DFT results

[revTPSS] tetragonal HgPb₄Rh (I422, no. 97): volume of the unit cell (12 atoms) = 293.8 Å³, volume per atom = 24.48 Å³
[r2SCAN meta-GGA] orthorhombic HfScZn₆ (Amm2, no. 38): unit cell volume = 254.4 Å³, number of atoms in the cell = 16
[GAM] trigonal Lu₃S₂Se (P3̄m1, no. 164): unit cell volume (Z = 1) = 129.5 Å³
[r2SCAN meta-GGA] Sr12Sn4OS15 (I-43m): cell volume V (64 atoms) = 1711 Å³
[r2SCAN meta-GGA] orthorhombic InN (Pnnm, no. 58): unit cell volume (24 atoms) = 379.0 Å³
[r2SCAN meta-GGA] trigonal MgSe₂Sn (P3m1, no. 156): volume of the unit cell = 112.2 Å³, number of formula units Z = 1
[SOGGA] tetragonal BaLaPt (P4/nmm, no. 129): unit cell volume (Z = 2) = 193.3 Å³
[DFT-LDA] orthorhombic NbO₄Sb (Cmmm, no. 65): unit-cell volume (12 atoms) = 155.7 Å³
[rSCAN] orthorhombic NiRuTiZn (Pmmm, no. 47): unit-cell volume (4 atoms) = 52.08 Å³
[r2SCAN+rVV10] cubic PbPoSr₃Te₃ (Pm3̄m, no. 221): cell volume V = 296.5 Å³, number of atoms in the cell = 8
[r2SCAN meta-GGA] triclinic La₈O₂₆Si₅SnSr₂ (P1, no. 1): volume of the conventional unit cell = 606.5 Å³, number of formula units Z = 1
[r2SCAN+D3(BJ)] trigonal S₃SeSnV (P3m1, no. 156): cell volume V (Z = 1) = 123.5 Å³
[GGA-PBE] LaAlO3 (I4/mcm): unit cell volume (20 atoms) = 223.0 Å³, volume per atom = 11.15 Å³
[r2SCAN meta-GGA] Rb2VI3F (Immm): unit cell volume = 478.0 Å³, number of formula units Z = 2, volume per atom = 34.15 Å³
[DFT-LDA] monoclinic Si₄TaTi (P2₁/m, no. 11): cell volume (12 atoms) = 169.0 Å³
[r2SCAN meta-GGA] cubic NiO₃Sr (Pm3̄m, no. 221): conventional cell volume = 54.72 Å³, number of formula units Z = 1
[HSE06+D3] MgS (P4/nmm): volume of the conventional unit cell (4 atoms) = 81.54 Å³, volume per atom = 20.38 Å³
[r2SCAN+SOC] HfZrVN3 (P3m1) (remark: doubtful): unit cell volume (Z = 2) = 130.0 Å³
[rev-vdW-DF2] D022 Ni₃V: cell volume V = 87.90 Å³, number of atoms in the cell = 8, volume per atom = 10.99 Å³
[PET-OMat-S (machine-learned potential)] monoclinic ordered CdS₀.₈Se₀.₂ (Cm, no. 8): unit-cell volume = 537.2 Å³, number of atoms in the cell = 20
[r2SCAN meta-GGA] monoclinic SSe₂Ta₇ (Cm, no. 8): unit cell volume (60 atoms) = 1146 Å³
[GAM] orthorhombic Sb₂Zn (Pna2₁, no. 33): volume of the conventional unit cell (12 atoms) = 411.4 Å³
[OFR2] W2SiC (Imm2): cell volume = 101.7 Å³, number of atoms in the cell = 8, volume per atom = 12.72 Å³
[HSE06 hybrid DFT] orthorhombic GeO₃Tl₂ (Cmc2₁, no. 36): unit cell volume = 491.5 Å³, number of atoms in the cell = 24